First-principles data

r2SCAN+rVV10 predicts that InSn2S4 (space group R-3m) has a plasma frequency along a of 3.04 eV, a plasma frequency along b of 3.04 eV, a plasma frequency along c of 2.41 eV and a highest plasma frequency of any direction of 3.04 eV.